formula & space group & theory & result \\
\hline
GaSiZr$_{4}$ & No. 97 & OFR2 & volume of the unit cell 234.0 Å³; number of formula units Z 2 \\
Cd$_{3}$CuPt$_{4}$ & No. 139 & DFT-PBEsol & unit cell volume 252.6 Å³; number of formula units Z 2 \\